DFT results

Compound	Symmetry	Case	Theory	Remark	Result
InGaZnO4	P2/m	N on O's site next to N on O's site, an ordered alloy	DFT-HSE06	N_O–N_O(+3) may not be converged	spin magnetic moment in the +3 charge state 1 μB
2H-MoS2	P63/mmc	Re on Mo's site	DFT-HSE06	the donor level of Re_Mo is probably too deep	spin magnetic moment in the +1 charge state 0 μB; spin magnetic moment in the 0 charge state 1 μB
HfO2	Pca21	Ti on Hf's site next to interstitial H	DFT-HSE06	some electrons of Ti_Hf–H_i(-6) may be the host's own; Ti_Hf–H_i(-6) may not be converged	spin magnetic moment in the -6 charge state 1 μB
anatase TiO2	I41/amd	N on O's site next to interstitial H	DFT-HSE06	N_O–H_i(+6) may not be converged	spin magnetic moment in the +6 charge state 0 μB
beta-Si3N4	-	O–vacancy defect pair (O(N)–V(N))	DFT-HSE06	O_N–v_N(-2) has rearranged away from the named sites	spin magnetic moment in the -2 charge state 0 μB
Ge-I	-	Ga–S defect pair (Ga(Ge)–S(Ge))	DFT-HSE06	-	spin magnetic moment in the +1 charge state 0 μB; spin magnetic moment in the 0 charge state 1 μB; spin magnetic moment in the -1 charge state 0 μB
beta-Ga2O3	-	N–Li defect pair (N(O)–Li(i))	DFT-HSE06	-	spin magnetic moment in the +2 charge state 0 μB; spin magnetic moment in the +1 charge state 1 μB; spin magnetic moment in the 0 charge state 0 μB
sphalerite ZnTe	-	H interstitial	DFT-HSE06	-	spin magnetic moment in the +1 charge state 0 μB; spin magnetic moment in the -1 charge state 0 μB
cubic Y2O3	No. 206	F-for-O substitution	DFT-HSE06	-	spin magnetic moment in the +1 charge state 0 μB; spin magnetic moment in the -1 charge state 0 μB
alpha-Al2O3	R-3c	Li on Al's site	DFT-HSE06	the host may rearrange around Li_Al(+1)	spin magnetic moment in the +1 charge state 1 μB
h-BN	-	N vacancy	DFT-HSE06	-	spin magnetic moment in the +1 charge state 0 μB; spin magnetic moment in the 0 charge state 1 μB; spin magnetic moment in the -1 charge state 0 μB
4H-SiC	-	As–O defect pair (As(Si)–O(C))	DFT-HSE06	-	spin magnetic moment in the +3 charge state 0 μB; spin magnetic moment in the +2 charge state 1 μB; spin magnetic moment in the +1 charge state 0 μB
sphalerite-type CdTe	-	P–P defect pair (P(Te)–P(Te))	DFT-HSE06	-	spin magnetic moment in the +2 charge state 0 μB; spin magnetic moment in the -2 charge state 0 μB
HfSiO4	I41/amd	B on Si's site next to La on Hf's site	DFT-HSE06	the host may rearrange around B_Si–La_Hf(+1)	spin magnetic moment in the +1 charge state 1 μB
diamond cubic Si	No. 227	Ga–H defect pair (Ga(Si)–H(i))	DFT-HSE06	-	spin magnetic moment in the 0 charge state 0 μB
zinc-blende SiGe	F-43m	C on Si's site next to interstitial O, an ordered alloy	DFT-HSE06	C_Si–O_i(0) can rearrange into a lower defect	spin magnetic moment in the 0 charge state 0 μB
wurtzite GaN	-	B–F defect pair (B(Ga)–F(i))	DFT-HSE06	B_Ga–F_i can rearrange into a lower defect	spin magnetic moment in the 0 charge state 1 μB; spin magnetic moment in the -1 charge state 0 μB
HfZrO4	Pc	La on Zr's site next to interstitial H, an ordered alloy	DFT-HSE06	-	spin magnetic moment in the +1 charge state 1 μB; spin magnetic moment in the 0 charge state 0 μB; spin magnetic moment in the -2 charge state 0 μB
zinc-blende ZnSe	F-43m	Al on Zn's site next to Al on Zn's site	DFT-HSE06	-	spin magnetic moment in the +2 charge state 0 μB
zinc-blende InP	No. 216	S–vacancy defect pair (S(P)–V(P))	DFT-HSE06	-	spin magnetic moment in the +2 charge state 0 μB
wurtzite ZnO	P63mc	In on Zn's site next to Na on Zn's site	DFT-HSE06	-	spin magnetic moment in the 0 charge state 0 μB
rhombohedral LaAlO3	R-3c	Si on Al's site next to a vacancy of La	DFT-HSE06	the host may rearrange around Si_Al–v_La(+2); a lower state of Si_Al–v_La(+2) may be missing	spin magnetic moment in the +2 charge state 2 μB
zinc-blende GaP	-	N–Si defect pair (N(P)–Si(Ga))	DFT-HSE06	-	spin magnetic moment in the +1 charge state 0 μB; spin magnetic moment in the 0 charge state 1 μB; spin magnetic moment in the -1 charge state 0 μB